First-principles data

cubic Ca4Mg12ZrAl12 (I-43m, no. 217); DFT (r2SCAN); calculated band gap: 0.00 eV
tetragonal LiInH4 (I4_1/a, no. 88); r2SCAN+rVV10; density: 3.18 g/cm³; energy above competing phases: 154 meV/atom; cohesive energy: 2.28 eV/atom
trigonal HfZrNbN3 (P3m1, no. 156), +0.5% biaxial strain parallel to (0001); PET-OMat-S (machine-learned potential); volume: 11.7 Å³ per atom
Ir2Pt7B (P-6m2); DFT (r2SCAN); density: 20.49 g/cm³; cohesive energy: 6.07 eV/atom; states at Fermi level: 1.39 per eV per atom
cubic KNa3Cl4 (Pm-3m, no. 221); PET-OMAD-S (machine-learned potential); shear modulus (Hill average): 13.13 GPa; Young's modulus (Hill average): 33.09 GPa; highest zone-centre vibration of the computed cell: 235.6 cm⁻¹; Poisson's ratio (Hill average): 0.260; longitudinal speed of sound in a polycrystal: 4.385 km/s; transverse speed of sound in a polycrystal: 2.496 km/s
tetragonal BeZnS2 (P-4m2, no. 115); DFT-PBEsol; volume: 16.6 Å³ per atom
tetragonal GaAl2N3 (I4/mmm, no. 139), [100] axis strained uniaxially by +2%; PET-OMat-S (machine-learned potential); energy relative to the unstrained cell: 4.456 meV/atom; uniaxial stress, positive in tension: 7.992 GPa
1.5 µm of Al3InAsP3, doped to 1e15 cm⁻³; PBE phonon scattering with HSE06-matched bands in an energy-diffusion equation; electrons' drift velocity at breakdown: 0.635 10⁷ cm/s
monoclinic TaMoSe4 (Cm, no. 8), 2D sheet, 1 layer thick; PBE+D3(BJ); cleavage energy: 0.61 J/m²
orthorhombic CsLuBiF7 (Cmcm, no. 63); hybrid DFT (HSE06); calculated band gap: 6.73 eV
tetragonal SrPbTi2O6 (P4/mmm, no. 123); DFT-PBE (remark: doubtful); mean electron mass: 0.65 electron masses
trigonal PbNb2CCl2 (P-3m1, no. 164); r2SCAN+rVV10; energy of formation: -0.95 eV per atom
U5C2PS2 (R3m); DFT (r2SCAN); density: 11.13 g/cm³; cohesive energy: 6.24 eV/atom; states at Fermi level: 1.20 per eV per atom
Fe2VO5F (Pmn21); r2SCAN+U; largest atomic moment: 3.91 μB; magnetisation: 0.00 T; lead of parallel spins over the best other order: -124.9 meV per magnetic atom
SnGeSi2O8 (P1), -0.5% biaxial strain in the (001) plane; PET-MAD-S 1.6 (machine-learned potential); energy relative to the unstrained cell: 0.086 meV/atom; mean in-plane stress, positive in tension: -0.166 GPa
cubic TaAl (Pm-3m, no. 221); r2SCAN+rVV10; volume: 16.4 Å³ per atom
chalcopyrite CuAlS2 (I-42d); r2SCAN+rVV10; energy of formation: -0.98 eV per atom
Li2CuP (P63/mmc); DFT (LDA); energy of formation: -0.62 eV per atom
face-centered cubic Pt, +2.4% equibiaxial strain in (001), other strain components zero; DFT (r2SCAN); resistivity from phonons at 300 K (in the basal plane): 14.91 μΩ cm; resistivity from phonons at 300 K (along c): 15.26 μΩ cm; electron-phonon coupling constant λ: 0.923; electrons' mean free path at 300 K: 3.747 nm [lab value: unstrained Pt (Fm-3m): resistivity = 9.8 μΩ cm (293 K, conductivity), resistivity = 10.6 μΩ cm (bulk), electron–phonon coupling constant = 0.6 (empirical, from tunnelling, Tc and specific heat)]
hawleyite (CdS); DFT-PBEsol; hole mass (harmonic mean over directions): 0.270 m_e [lab value: CdS (wurtzite, zincblende): hole mass = 0.8 m_e (300 K)]
cubic TlTcO4 (P2_13, no. 198); r2SCAN+rVV10; energy of formation: -1.45 eV per atom
rhombohedral W4Re2BC4 (R-3m, no. 166), nonmagnetic calculation; DFT (r2SCAN); shear modulus: 253 GPa; Young's modulus: 623 GPa
tetragonal Na2HgS2 (I4/mmm, no. 139); DFT-PBE; energy of formation: -0.80 eV per atom
triclinic PbBrCl3 (P-1, no. 2); r2SCAN+rVV10; volume: 28.0 Å³ per atom